First-principles data

At the r2SCAN+rVV10 with HSE06 band edges level, a C atom occupying a Te lattice site in α-GeTe (R3m) (remark: further charges may be stable) shows a (1-/0) defect level above the top of the valence band of 0.00 eV, a (1-/0) defect level below the bottom of the conduction band of 0.72 eV, a (2-/1-) defect level above the top of the valence band of 0.00 eV and a (2-/1-) defect level below the bottom of the conduction band of 0.72 eV. According to DD-RSH-CAM, Al on Be's site in ZnBeSe2 (I-42d) has a (1-/1+) defect level above the top of the valence band of 3.56 eV and a (1-/1+) defect level below the bottom of the conduction band of 0.48 eV. According to DD-RSH-CAM, a F atom occupying an O lattice site in monoclinic TiSe$_2$O$_6$ (P2$_1$/c) (site multiplicity 4, Wyckoff letter e, coordinates 0.1 0.05 0.75) has a (0/1+) defect level above the top of the valence band of 3.76 eV, a (0/1+) defect level below the bottom of the conduction band of 1.67 eV, a (1-/0) defect level above the top of the valence band of 4.13 eV and a (1-/0) defect level below the bottom of the conduction band of 1.30 eV. According to DFT-r2SCAN, a B–As defect pair (B$_{Ga}$–As$_{N}$) in wurtzite GaN (P6$_3$mc) has a (1+/2+) defect level above the top of the valence band of -0.22 eV and a (0/1+) defect level above the top of the valence band of 0.23 eV.